First-principles data

1. Ca<sub>3</sub>Ga<sub>2</sub>Si<sub>4</sub> [C2/m, monoclinic]: r²SCAN D(E<sub>F</sub>) 0.33 per eV per atom
2. CoPTe [Pmn2<sub>1</sub>, orthorhombic]: r²SCAN average net Bader charge per Co atom 0.20 e, average net Bader charge per P atom -0.30 e, average net Bader charge per Te atom 0.10 e
3. NaMoTl<sub>2</sub>F<sub>6</sub> [Fm-3m, cubic], -1% biaxial strain in the (111) plane: PET-OMat-S (machine-learned potential) frequency of the lowest Γ-point optical mode (negative values denote imaginary frequencies) -42.02 cm⁻¹
4. amorphous Tb<sub>0.7</sub>La<sub>0.3</sub>O<sub>1.5</sub>/GaN interface: r²SCAN with hybrid band edges (remark: a learned potential made the glass; 4f levels left out) valence band discontinuity ΔE<sub>v</sub> (positive if higher in GaN) 0.393 eV
5. NbCrMnAl [F-43m, cubic]: r²SCAN 4d orbital population per Nb atom (occupied states) 4.4, centroid of the occupied Nb 4d PDOS (E<sub>F</sub> = 0) -2.51 eV, 3d orbital population per Cr atom (occupied states) 5.1, centroid of the occupied Cr 3d PDOS (E<sub>F</sub> = 0) -2.19 eV, 3d orbital population per Mn atom (occupied states) 5.9, centroid of the occupied Mn 3d PDOS (E<sub>F</sub> = 0) -1.72 eV
6. Cu<sub>5</sub>FeAlRh<sub>5</sub>O<sub>13</sub> [P3m1, trigonal]: r²SCAN+U E<sub>hull</sub> (compound itself excluded from the hull) 15 meV per atom
7. Sc<sub>3</sub>HfZr<sub>4</sub>N<sub>8</sub> [R-3m, rhombohedral]: r²SCAN heat of formation -2.06 eV per atom
8. C5H6MnN2O6 [P21/c]: r²SCAN+U+rVV10 theoretical direct gap E<sub>g</sub>^dir 2.86 eV
9. Li<sub>2</sub>AgVCl<sub>6</sub> [R3, rhombohedral]: r²SCAN+U m*<sub>DOS</sub> (electrons) 3.5 m_0, effective density of states for electrons at room temperature 1.7e+20 per cm³, E(next same-spin CB) − E(lowest CB) 1.47 eV, energy distance to the bottom of the conduction band of opposite spin 1.26 eV, m<sub>h</sub>* 6.3 m_0, effective hole mass for density of states calculations 9.7 m_0
10. Sr2Sb2O5 [Pnma], (100) surface, ending in O over 2 Sb, from the bulk band edges: r²SCAN conduction band minimum below the vacuum level 2.68 eV
11. Zr<sub>6</sub>RuTe<sub>2</sub> [P-62m, hexagonal]: r²SCAN heat of formation -0.66 eV per atom
12. C<sub>5</sub>H<sub>5</sub>N<sub>2</sub>NaO<sub>4</sub> [P-1, triclinic]: r²SCAN+rVV10 elastic constant C<sub>24</sub> 1.2 GPa, elastic constant C<sub>25</sub> 0.1 GPa, elastic constant C<sub>26</sub> 7.2 GPa, elastic constant C<sub>34</sub> 7.9 GPa, elastic constant C<sub>35</sub> -0.5 GPa, elastic constant C<sub>36</sub> 3.2 GPa
13. Co(0001)–orthorhombic perovskite-structured NaTaO<sub>3</sub>(120) interface: r²SCAN+rVV10 with HSE06 band edges Schottky barrier Φ<sub>n</sub> 0.40 eV
14. Sc<sub>5</sub>Ge<sub>4</sub> [Pnma, orthorhombic]: r²SCAN frequency of the highest phonon mode 279 cm⁻¹, mean phonon frequency 176 cm⁻¹, T<sub>D</sub> derived from the average phonon frequency 338 K, widest gap in the phonon density of states 0 cm⁻¹, ZPVE 32.8 meV per atom, heat capacity per unit mass at constant volume and 298 K 0.408 J/g·K
15. Bi<sub>2</sub>Ge<sub>2</sub>Se<sub>5</sub> [P-3m1, trigonal]: r²SCAN+rVV10 exfoliation energy per unit area 19.0 meV/Å², energy of exfoliation 30 meV per atom, ionisation energy I of the free-standing layer 5.62 eV
16. SrAgSF [P4/nmm], La on Sr's site: r²SCAN with HSE06 band edges (remark: further charges may be stable; The perfect crystal gains by a distortion that a defect or a carrier set off in another calculation, so it is probably unstable at 0 K, and these numbers are for the undistorted form) transition level ε(0/+1) measured from the VBM 2.30 eV, donor ionization energy (0/+1) 0.01 eV
17. CdZn7Se8 [F-43m], interstitial Se, in the growth that favours it most: r²SCAN with HSE06 band edges defect formation energy at the valence band maximum (q = +2) 1.87 eV, defect formation energy at the valence band maximum (q = +1) 1.72 eV, defect formation energy at the valence band maximum (q = 0) 2.12 eV, defect formation energy at the valence band maximum (q = -2) 7.49 eV
18. Ca<sub>2</sub>AgCoF<sub>8</sub> [Cmmm, orthorhombic]: r²SCAN+U D(E<sub>F</sub>) 0.14 per eV per atom
19. CmMnAsO [P4/nmm]: r²SCAN shifted to the HSE06 gap long-wavelength refractive index 3.08, high-frequency dielectric constant 9.48, real part of the complex refractive index at 589 nm 3.51, static electronic birefringence 0.309, birefringence at 589 nm 0.333, absorption threshold for vertical transitions at α = 1 μm⁻¹ 1.56 eV
20. paraguanajuatite (Bi<sub>2</sub>Se<sub>3</sub>), -1.5% uniaxial strain along [1-100]: GFN1-xTB (tight binding) E(ε) − E(0) 0.923 meV per atom, uniaxial stress σ (positive in tension) -0.763 GPa
21. CoNi<sub>2</sub> [C2/m, monoclinic]: r²SCAN D(E<sub>F</sub>) 0.96 per eV per atom
22. ZnBeTe<sub>2</sub> [Cm, monoclinic]: r²SCAN and r²SCAN+rVV10 (remark: signs depend on the cell's orientation) electrooptic constant r<sub>11</sub> -1.72 pm/V, electrooptic constant r<sub>42</sub> 1.49 pm/V, electrooptic constant r<sub>23</sub> 1.27 pm/V, electrooptic constant r<sub>31</sub> 1.07 pm/V, electrooptic constant r<sub>53</sub> 0.98 pm/V, electrooptic constant r<sub>33</sub> -0.89 pm/V
23. stannite Cu<sub>2</sub>CdSnTe<sub>4</sub>, tin antisite on the copper site: r²SCAN+rVV10 with HSE06 band edges (remark: further charges may be stable) number of unpaired electrons (q = +2) 1, number of unpaired electrons (q = +1) 0.00
24. PbMg<sub>5</sub>Se<sub>4</sub>Te<sub>2</sub> [P3m1, trigonal]: DD-RSH-CAM theoretical band gap E<sub>g</sub> 2.38 eV
25. Cd<sub>2</sub>SnGeAs<sub>4</sub> [I-4, tetragonal]: HSE06+SOC undoped conductivity σ divided by scattering time τ at room temperature 0.00037 ×10¹⁸ per Ω m s, undoped conductivity σ divided by scattering time τ at 600 K 0.052 ×10¹⁸ per Ω m s, undoped conductivity σ divided by scattering time τ at 900 K 0.34 ×10¹⁸ per Ω m s
26. Na<sub>3</sub>Rh<sub>3</sub>TiS<sub>8</sub> [R-3m, rhombohedral]: HSE theoretical band gap E<sub>g</sub> 1.78 eV
27. FeCu<sub>5</sub>Ga<sub>2</sub> [P4/mmm, tetragonal]: r²SCAN N_3d(E<sub>F</sub>) of Fe in states/(eV·Fe atom) 1.30, N_3d(E<sub>F</sub>) of Cu in states/(eV·Cu atom) 0.097, N_4s(E<sub>F</sub>) of Ga in states/(eV·Ga atom) 0.055, N_4p(E<sub>F</sub>) of Ga in states/(eV·Ga atom) 0.30
28. Sr<sub>2</sub>CuGe<sub>3</sub> [Fmmm, orthorhombic]: r²SCAN plasma frequency along the a axis 1.9 eV, plasma frequency along the b axis 1.4 eV, c-axis plasma frequency 1.8 eV
29. rhombohedral Sb [R-3m]: PBE+D3 B<sub>0</sub> 46 GPa [measured: bulk modulus 42 GPa (298 K)]
30. FePO<sub>4</sub>·H<sub>2</sub>O [C2/c, monoclinic]: r²SCAN+U average Bader volume per Fe atom 7.7 Å^3, average Bader volume per H atom 1.4 Å^3, average Bader volume per P atom 2.7 Å^3, average Bader volume per O atom 14.9 Å^3
31. Rb<sub>2</sub>Sn(IO<sub>3</sub>)<sub>6</sub> [R-3, rhombohedral]: r²SCAN one-dimensional rms displacement of Rb atoms at 0 K 0.051 Å, one-dimensional rms displacement of Sn atoms at 0 K 0.034 Å, one-dimensional rms displacement of I atoms at 0 K 0.037 Å, one-dimensional rms displacement of O atoms at 0 K 0.067 Å
32. Hg<sub>3</sub>Zn<sub>5</sub>S<sub>5</sub>Se<sub>3</sub> [P3m1, trigonal], +2.4% biaxial strain in the (0001) plane, other dimensions held: r²SCAN E(ε) − E(0) 10.90 meV per atom, average in-plane stress (tensile positive) 3.002 GPa